With r2SCAN+rVV10 and r2SCAN, we obtain for Ba2CaAl2As4 (space group C2/m) a mean longitudinal optical phonon energy of 24 meV.
Calculations on Ag2I2Cl5 (space group C2/m) with r2SCAN+rVV10 yield a mean net atomic charge of Ag from Bader analysis of 0.69 e, a mean net atomic charge of I from Bader analysis of 0.46 e and a mean net atomic charge of Cl from Bader analysis of -0.46 e.
With r2SCAN meta-GGA, we obtain for monoclinic NiCo2Se4 a bulk modulus K of 81 GPa.
With r2SCAN meta-GGA, we obtain for K2Pt(CN)6 (space group P-31m) a one-dimensional r.m.s. amplitude of vibration of potassium atoms at 298 K of 0.190 Å, a one-dimensional r.m.s. amplitude of vibration of platinum atoms at 298 K of 0.152 Å, a one-dimensional r.m.s. amplitude of vibration of carbon atoms at 298 K of 0.182 Å and a one-dimensional r.m.s. amplitude of vibration of nitrogen atoms at 298 K of 0.227 Å.
Calculations on Cu2ZnGeTeS3 (space group Cm) with r2SCAN meta-GGA yield an effective mass of electrons of 0.18 m₀.
Calculations on In6PoO12 (space group R-3) with r2SCAN meta-GGA yield a mean atoms-in-molecules (AIM) basin volume for In of 11.9 Å3, a mean atoms-in-molecules (AIM) basin volume for Po of 11.8 Å3 and a mean atoms-in-molecules (AIM) basin volume for O of 13.1 Å3.
Calculations on Sn-119 Mossbauer data on SrPd2Sn (space group R-3m) with r2SCAN meta-GGA yield a tin isomer shift referenced to SnO2 or CaSnO3 of 1.63 mm/s, a quadrupole splitting ΔEQ of Sn of -1.51 mm/s, a Vzz(Sn) of 18.2 ×10²¹ V/m² and a Sn quadrupolar asymmetry parameter ηQ of 0.00.
With r2SCAN meta-GGA, we obtain for Ca2Cu(PO4)2 (space group C2/m) a net magnetic moment μ of 0.00 Bohr magnetons per atom.
With r2SCAN meta-GGA, we obtain for SrNiAlSi2 (space group R-3m) a mean atomic volume of 18.7 Å^3/atom.
With r2SCAN meta-GGA, we obtain for TmAg3Cl6 (space group R-3) a modulus of rigidity of 8 GPa and an E of 21 GPa.
With r2SCAN meta-GGA, we obtain for BaCuZnSn2 (space group I-4m2) a Ba 5d partial density of states at the Fermi level per eV per Ba atom of 0.39, a Cu 3d partial density of states at the Fermi level per eV per Cu atom of 0.12, a Zn 3d partial density of states at the Fermi level per eV per Zn atom of 0.011, a Sn 5s partial density of states at the Fermi level per eV per Sn atom of 0.027 and a Sn 5p partial density of states at the Fermi level per eV per Sn atom of 0.44.
Calculations on W3Al (space group Fm-3m) with G₀W₀@r2SCAN yield a τe at 2 eV (G₀W₀) of 10.1 fs, a G0W0 electron inelastic mean free path at 2 eV of 5.2 nm, a G0W0 electron inelastic mean free path at 5 eV of 1.2 nm, a G0W0 hole lifetime at 2 eV of 5.4 fs and a hot-hole inelastic mean free path λh at 2 eV from one-shot GW of 2.0 nm.
Calculations on the interface of GaAs0.875Sb0.125 with Al0.375Ga0.625As, strained to Al0.375Ga0.625As (001) with HSE06 with spin–orbit coupling yield a conduction band step from GaAs0.875Sb0.125 to Al0.375Ga0.625As of 0.325 eV, a valence band step from Al0.375Ga0.625As to GaAs0.875Sb0.125 of 0.430 eV, a calculated band gap Eg of GaAs0.875Sb0.125 of 1.052 eV and a calculated band gap Eg of Al0.375Ga0.625As of 1.807 eV.
With r2SCAN with hybrid band edges, we obtain for an a-TiO1.71N0.19/SiGe3 gate stack (remark: a learned potential made the glass; this method failed its lab check) a conduction-edge offset (TiO1.71N0.19 relative to SiGe3) of 0.588 eV and a valence-edge offset (hole barrier) of 2.506 eV.
Calculations on holes in the valence band of cubic ZnIn2S4 with HSE06 with spin–orbit coupling yield a largest ratio of power factor to scattering time at 300 K of 39 ×10¹⁰ W/(m K² s), a largest ratio of power factor to scattering time at 600 K of 56 ×10¹⁰ W/(m K² s) and a largest ratio of power factor to scattering time at 900 K of 66 ×10¹⁰ W/(m K² s).
With EAM (force field), we obtain for TiPt6Pd (space group P4/mmm) (-2% biaxial strain in the (001) plane) a lowest optical phonon frequency at Γ (imaginary shown as negative) of 65.20 cm-1.
Calculations on C3H11NO7P2Zn (space group P-1) with r2SCAN and r2SCAN+rVV10 yield a high-frequency relative permittivity of 2.57, a lattice contribution to the permittivity ε_latt of 2.78, an index of refraction of 1.60, a n_max − n_min of 0.052, an electronic zero-frequency reflectivity R(0) of 0.054 and an optical polarizability of 18.2 Å³ per formula unit.
With r2SCAN meta-GGA, we obtain for Ba2Ag3ZnAl4 (space group P-4m2) a Vzz(Ba) of 2.12 ×10²¹ V/m², a Ba quadrupolar asymmetry parameter ηQ of 0.30, an unsigned quadrupole coupling constant (QCC) of Ba of 12.1 MHz, a highest zero-field quadrupole resonance frequency of the Ba nuclei of 6.14 MHz, a Vzz(Zn) of -1.09 ×10²¹ V/m² and a Zn quadrupolar asymmetry parameter ηQ of 0.00.
Calculations on B vacancy in calcite-type InBO3 (space group R-3c) (in the growth that favours it most) with r2SCAN with HSE06 band edges (remark: further charges may be stable) yield a formation energy with the Fermi level at midgap of 4.85 eV.
With r2SCAN with spin–orbit coupling, we obtain for holes in the valence band of ZnCrO4 (space group Cmcm) a Seebeck coefficient at 300 K and a carrier concentration of 1e+18 cm⁻³ of 546 uV/K, a Seebeck coefficient at 300 K and a carrier concentration of 1e+19 cm⁻³ of 350 uV/K, a Seebeck coefficient at 300 K and a carrier concentration of 1e+20 cm⁻³ of 170 uV/K and a Seebeck coefficient at 300 K and a carrier concentration of 1e+21 cm⁻³ of 83 uV/K.
Calculations on HgBiAs (space group P3m1) with r2SCAN+rVV10 yield an unscreened free-carrier plasma energy ħω_p of 4.72 eV, a minimum unscreened plasma energy over polarizations of 4.44 eV, a lowest plasmon excitation energy of 6.63 eV, a −ε1/ε2 at 633 nm of 0.21, a solar absorptance of an opaque sample of 34 % and a daylight transmittance of a 10 nm film of 10 %.
With HSE06 hybrid DFT, we obtain for Na2AgUCl8 (space group P2/m) a size of the largest magnetic moment inside any uranium atomic sphere of 1.07 μB.
With MACE-MPA-0 (machine-learned potential), we obtain for PdInAu2Sn2 (space group R3m) (remark: without LO-TO splitting) a maximum zone-center phonon frequency (no LO-TO splitting) of 157 cm-1.
With r2SCAN+rVV10, we obtain for P6/mmm TiB2(10-12) on P-4m2 InGaSb2(112) [zincblende (110)] (remark: this method failed a lab check: work of separation) a work of separation W_sep of 2.31 J/m2.